Simulation summary

According to HSE06, hole carriers in half-Heusler TmNiSb has a Seebeck coefficient S at T = 600 K and doping concentration 1e+18 cm⁻³ of 197 μV K⁻¹, a Seebeck coefficient S at T = 600 K and doping concentration 1e+19 cm⁻³ of 315 μV K⁻¹, a Seebeck coefficient S at T = 600 K and doping concentration 1e+20 cm⁻³ of 153 μV K⁻¹ and a Seebeck coefficient S at T = 600 K and doping concentration 1e+21 cm⁻³ of 45 μV K⁻¹.

According to HSE06 + SOC, free carriers (electrons) in MgHfN2 [R-3m, No. 166] has a Seebeck coefficient S at T = 600 K and doping concentration 1e+18 cm⁻³ of -576 μV K⁻¹, a Seebeck coefficient S at T = 600 K and doping concentration 1e+19 cm⁻³ of -379 μV K⁻¹, a Seebeck coefficient S at T = 600 K and doping concentration 1e+20 cm⁻³ of -191 μV K⁻¹ and a Seebeck coefficient S at T = 600 K and doping concentration 1e+21 cm⁻³ of -58 μV K⁻¹.

According to r2SCAN + SOC, holes in Nb9O21(PO4) [I-4] has a Seebeck coefficient S at T = 600 K and doping concentration 1e+18 cm⁻³ of 721 μV K⁻¹, a Seebeck coefficient S at T = 600 K and doping concentration 1e+19 cm⁻³ of 523 μV K⁻¹, a Seebeck coefficient S at T = 600 K and doping concentration 1e+20 cm⁻³ of 325 μV K⁻¹ and a Seebeck coefficient S at T = 600 K and doping concentration 1e+21 cm⁻³ of 134 μV K⁻¹.

At the HSE06 + SOC level, hole carriers in BaMg4Si3 [P4/mmm, No. 123] shows a Seebeck coefficient S at T = 600 K and doping concentration 1e+18 cm⁻³ of 44 μV K⁻¹, a Seebeck coefficient S at T = 600 K and doping concentration 1e+19 cm⁻³ of 45 μV K⁻¹, a Seebeck coefficient S at T = 600 K and doping concentration 1e+20 cm⁻³ of 59 μV K⁻¹ and a Seebeck coefficient S at T = 600 K and doping concentration 1e+21 cm⁻³ of 81 μV K⁻¹.

According to HSE06 + SOC, free carriers (electrons) in K2PdCl4 [P4/mmm, No. 123] has a Seebeck coefficient S at T = 600 K and doping concentration 1e+18 cm⁻³ of -643 μV K⁻¹, a Seebeck coefficient S at T = 600 K and doping concentration 1e+19 cm⁻³ of -445 μV K⁻¹, a Seebeck coefficient S at T = 600 K and doping concentration 1e+20 cm⁻³ of -253 μV K⁻¹ and a Seebeck coefficient S at T = 600 K and doping concentration 1e+21 cm⁻³ of -88 μV K⁻¹.

At the HSE06 + SOC level, free carriers (electrons) in BaPd(SeO3)2 [C2/c, No. 15] shows a Seebeck coefficient S at T = 600 K and doping concentration 1e+18 cm⁻³ of -776 μV K⁻¹, a Seebeck coefficient S at T = 600 K and doping concentration 1e+19 cm⁻³ of -577 μV K⁻¹, a Seebeck coefficient S at T = 600 K and doping concentration 1e+20 cm⁻³ of -378 μV K⁻¹ and a Seebeck coefficient S at T = 600 K and doping concentration 1e+21 cm⁻³ of -175 μV K⁻¹.

According to r2SCAN + SOC, free carriers (electrons) in Nb2Co2GaBi [I-42d, No. 122] (remark: The undoped crystal's own electrons and holes change the coefficient by 10 μV/K or more up to 10¹⁹ per cm³ at 900 K, and the second set's often at heavier doping and lower temperature too. Those values hang on the gap, and on giving electrons and holes the same relaxation time. HSE06 gives these bands a gap of 1.25 eV) has a Seebeck coefficient S at T = 600 K and doping concentration 1e+18 cm⁻³ of -747 μV K⁻¹, a Seebeck coefficient S at T = 600 K and doping concentration 1e+19 cm⁻³ of -549 μV K⁻¹, a Seebeck coefficient S at T = 600 K and doping concentration 1e+20 cm⁻³ of -353 μV K⁻¹ and a Seebeck coefficient S at T = 600 K and doping concentration 1e+21 cm⁻³ of -168 μV K⁻¹.

At the HSE06 + SOC level, hole carriers in Cr2ZrO8 [P-3m1, No. 164] shows a Seebeck coefficient S at T = 600 K and doping concentration 1e+18 cm⁻³ of 853 μV K⁻¹, a Seebeck coefficient S at T = 600 K and doping concentration 1e+19 cm⁻³ of 654 μV K⁻¹, a Seebeck coefficient S at T = 600 K and doping concentration 1e+20 cm⁻³ of 456 μV K⁻¹ and a Seebeck coefficient S at T = 600 K and doping concentration 1e+21 cm⁻³ of 259 μV K⁻¹.

According to HSE06 + SOC, free carriers (electrons) in AsTeS2 [P1, No. 1] has a Seebeck coefficient S at T = 600 K and doping concentration 1e+18 cm⁻³ of -586 μV K⁻¹, a Seebeck coefficient S at T = 600 K and doping concentration 1e+19 cm⁻³ of -388 μV K⁻¹, a Seebeck coefficient S at T = 600 K and doping concentration 1e+20 cm⁻³ of -195 μV K⁻¹ and a Seebeck coefficient S at T = 600 K and doping concentration 1e+21 cm⁻³ of -48 μV K⁻¹.

At the HSE06 + SOC level, electrons in Bi12SiO20 [I23] shows a Seebeck coefficient S at T = 600 K and doping concentration 1e+18 cm⁻³ of -628 μV K⁻¹, a Seebeck coefficient S at T = 600 K and doping concentration 1e+19 cm⁻³ of -430 μV K⁻¹, a Seebeck coefficient S at T = 600 K and doping concentration 1e+20 cm⁻³ of -237 μV K⁻¹ and a Seebeck coefficient S at T = 600 K and doping concentration 1e+21 cm⁻³ of -77 μV K⁻¹.

According to HSE06 + SOC, holes in Li2O [P42/mnm] has a Seebeck coefficient S at T = 600 K and doping concentration 1e+18 cm⁻³ of 704 μV K⁻¹, a Seebeck coefficient S at T = 600 K and doping concentration 1e+19 cm⁻³ of 506 μV K⁻¹, a Seebeck coefficient S at T = 600 K and doping concentration 1e+20 cm⁻³ of 311 μV K⁻¹ and a Seebeck coefficient S at T = 600 K and doping concentration 1e+21 cm⁻³ of 141 μV K⁻¹.

According to HSE06 + SOC, holes in Al2GeTe4 [I-4] has a Seebeck coefficient S at T = 600 K and doping concentration 1e+18 cm⁻³ of 649 μV K⁻¹, a Seebeck coefficient S at T = 600 K and doping concentration 1e+19 cm⁻³ of 452 μV K⁻¹, a Seebeck coefficient S at T = 600 K and doping concentration 1e+20 cm⁻³ of 255 μV K⁻¹ and a Seebeck coefficient S at T = 600 K and doping concentration 1e+21 cm⁻³ of 75 μV K⁻¹.